Cd2GeSiP4 in I-4, tetragonal, vacancy on the cadmium sublattice (V(Cd)), crystallographic site 2c, frac. coords. [0, 0.5, 0.25] | r²SCAN with HSE06 band edges (remark: further charges may be stable) | zero-phonon line for electron capture in charge state +2: 1.49 eV | d_FC (electron capture, initial charge state +2): 0.32 eV | avg. phonon energy (e⁻ capture at q = +2): 23 meV | lower bound on the Huang–Rhys factor S for electron capture in charge state +2: 13.7 | classical barrier for nonradiative electron capture in the +2 charge state: 1.09 eV | free-to-bound emission peak (radiative electron capture, initial q = +2): 1.18 eV
Mg2P2Se6 in R-3, rhombohedral, arsenic incorporated on the selenium sublattice (As(Se)) | r²SCAN+rVV10 with HSE06 band edges | zero-phonon line for electron capture in charge state 0: 1.81 eV | d_FC (electron capture, initial charge state 0): 0.40 eV | avg. phonon energy (e⁻ capture at q = 0): 36 meV | lower bound on the Huang–Rhys factor S for electron capture in charge state 0: 11.0 | free-to-bound emission peak (radiative electron capture, initial q = 0): 1.41 eV
La2MgNiO6 in R-3, Zr on La's site | r²SCAN with HSE06 band edges (remark: further charges may be stable) | ZPL for capture of a valence-band hole (initial charge state 0): 2.03 eV | lattice reorganization energy λ (h⁺ capture, initial q = 0): 0.62 eV | mean phonon energy ħω for hole capture at q = 0: 57 meV | lower limit on the Huang–Rhys factor for hole capture by a center of charge 0: 11.0 | classical energy barrier for hole capture by multiphonon emission at charge 0: 0.79 eV | emission maximum assuming radiative hole capture by a center of charge 0: 1.41 eV
h-BN, beryllium incorporated on the boron sublattice (Be(B)) | DD-RSH-CAM (remark: further charges may be stable) | zero-phonon line for electron capture in charge state 0: 5.23 eV | d_FC (electron capture, initial charge state 0): 0.55 eV | avg. phonon energy (e⁻ capture at q = 0): 160 meV | lower bound on the Huang–Rhys factor S for electron capture in charge state 0: 3.4 | classical barrier for nonradiative electron capture in the 0 charge state: 10.00 eV | free-to-bound emission peak (radiative electron capture, initial q = 0): 4.68 eV
BaSb2F12 in P-1, interstitial F | r²SCAN+rVV10 with HSE06 band edges | zero-phonon line for electron capture in charge state 0: 4.38 eV
dolomite-type CaSn(BO3)2, calcium-on-tin antisite defect (Ca(Sn)) | r²SCAN with HSE06 band edges (remark: further charges may be stable) | zero-phonon line for electron capture in charge state -1: 3.36 eV | d_FC (electron capture, initial charge state -1): 1.25 eV | avg. phonon energy (e⁻ capture at q = -1): 91 meV | lower bound on the Huang–Rhys factor S for electron capture in charge state -1: 13.7 | classical barrier for nonradiative electron capture in the -1 charge state: 0.88 eV | free-to-bound emission peak (radiative electron capture, initial q = -1): 2.10 eV
MgBeSi2P4 in I-4, tetragonal, vacancy on the silicon sublattice (V(Si)), 2d site at (0, 0.5, 0.75) | r²SCAN with HSE06 band edges | zero-phonon line for electron capture in charge state +1: 1.31 eV | d_FC (electron capture, initial charge state +1): 0.37 eV | avg. phonon energy (e⁻ capture at q = +1): 37 meV | lower bound on the Huang–Rhys factor S for electron capture in charge state +1: 10.1 | classical barrier for nonradiative electron capture in the +1 charge state: 0.59 eV | free-to-bound emission peak (radiative electron capture, initial q = +1): 0.93 eV
Al3BC3 in P63cm, Al on B's site, site 4b at 1/3 2/3 0.26 | r²SCAN with HSE06 band edges (remark: further charges may be stable) | ZPL for capture of a valence-band hole (initial charge state -2): 2.06 eV | lattice reorganization energy λ (h⁺ capture, initial q = -2): 0.75 eV | mean phonon energy ħω for hole capture at q = -2: 80 meV | classical energy barrier for hole capture by multiphonon emission at charge -2: 0.58 eV | emission maximum assuming radiative hole capture by a center of charge -2: 1.32 eV | full width at half maximum of the emission band at 300 K for hole capture at charge -2: 0.60 eV
Zr2ON2 in P1, C on N's site, site 1a at 0.98 1.0 0.74 | r²SCAN with HSE06 band edges | zero-phonon line for electron capture in charge state 0: 1.59 eV | d_FC (electron capture, initial charge state 0): 0.56 eV | avg. phonon energy (e⁻ capture at q = 0): 59 meV | lower bound on the Huang–Rhys factor S for electron capture in charge state 0: 9.5 | classical barrier for nonradiative electron capture in the 0 charge state: 0.48 eV | free-to-bound emission peak (radiative electron capture, initial q = 0): 1.03 eV
Pb3GeO5 in P21, Bi on Pb's site, site 2a at 0.48 0.25 0.05 | r²SCAN with HSE06 band edges | ZPL for capture of a valence-band hole (initial charge state 0): 2.87 eV | lattice reorganization energy λ (h⁺ capture, initial q = 0): 1.36 eV | mean phonon energy ħω for hole capture at q = 0: 37 meV | lower limit on the Huang–Rhys factor for hole capture by a center of charge 0: 36.5 | classical energy barrier for hole capture by multiphonon emission at charge 0: 0.42 eV | emission maximum assuming radiative hole capture by a center of charge 0: 1.51 eV
Ca2PdO4 in Pbam, orthorhombic, yttrium incorporated on the calcium sublattice (Y(Ca)) | r²SCAN with HSE06 band edges (remark: further charges may be stable) | ZPL for capture of a valence-band hole (initial charge state 0): 1.71 eV | lattice reorganization energy λ (h⁺ capture, initial q = 0): 0.70 eV | mean phonon energy ħω for hole capture at q = 0: 47 meV | lower limit on the Huang–Rhys factor for hole capture by a center of charge 0: 15.0 | classical energy barrier for hole capture by multiphonon emission at charge 0: 0.37 eV | emission maximum assuming radiative hole capture by a center of charge 0: 1.01 eV
beta-HfMo2O8 in C2/c, monoclinic, niobium incorporated on the hafnium sublattice (Nb(Hf)) | r²SCAN with HSE06 band edges (remark: further charges may be stable) | ZPL for capture of a valence-band hole (initial charge state 0): 3.54 eV | lattice reorganization energy λ (h⁺ capture, initial q = 0): 0.78 eV | mean phonon energy ħω for hole capture at q = 0: 75 meV | lower limit on the Huang–Rhys factor for hole capture by a center of charge 0: 10.4 | classical energy barrier for hole capture by multiphonon emission at charge 0: 2.42 eV | emission maximum assuming radiative hole capture by a center of charge 0: 2.75 eV
In2Te2Se in Cc, monoclinic, selenium-on-indium antisite defect (Se(In)), 4a (0.05, 0.26, 0.51) | r²SCAN+rVV10 with HSE06 band edges | zero-phonon line for electron capture in charge state 0: 0.98 eV | d_FC (electron capture, initial charge state 0): 0.39 eV | avg. phonon energy (e⁻ capture at q = 0): 16 meV | lower bound on the Huang–Rhys factor S for electron capture in charge state 0: 23.6 | classical barrier for nonradiative electron capture in the 0 charge state: 0.23 eV | free-to-bound emission peak (radiative electron capture, initial q = 0): 0.59 eV
BiSb3Te6 in Cm, monoclinic, vacancy on the tellurium sublattice (V(Te)), 2a (0.77, 0, 0.59) | r²SCAN+rVV10 with HSE06 band edges (remark: further charges may be stable) | zero-phonon line for electron capture in charge state +1: 0.26 eV | d_FC (electron capture, initial charge state +1): 0.18 eV | avg. phonon energy (e⁻ capture at q = +1): 11 meV | lower bound on the Huang–Rhys factor S for electron capture in charge state +1: 16.6 | classical barrier for nonradiative electron capture in the +1 charge state: 0.01 eV
TiGe2O6 in C2/c, monoclinic, vanadium incorporated on the titanium sublattice | r²SCAN with HSE06 band edges | ZPL for capture of a valence-band hole (initial charge state 0): 2.69 eV | lattice reorganization energy λ (h⁺ capture, initial q = 0): 1.09 eV | mean phonon energy ħω for hole capture at q = 0: 65 meV | classical energy barrier for hole capture by multiphonon emission at charge 0: 0.58 eV | emission maximum assuming radiative hole capture by a center of charge 0: 1.60 eV | full width at half maximum of the emission band at 300 K for hole capture at charge 0: 0.68 eV
Na3OCl in Pm-3m, cubic, cerium incorporated on the sodium sublattice (Ce(Na)) | r²SCAN with HSE06 band edges (remark: further charges may be stable) | zero-phonon line for electron capture in charge state +3: 2.71 eV | d_FC (electron capture, initial charge state +3): 1.59 eV | avg. phonon energy (e⁻ capture at q = +3): 60 meV | lower bound on the Huang–Rhys factor S for electron capture in charge state +3: 26.4 | classical barrier for nonradiative electron capture in the +3 charge state: 0.20 eV | free-to-bound emission peak (radiative electron capture, initial q = +3): 1.12 eV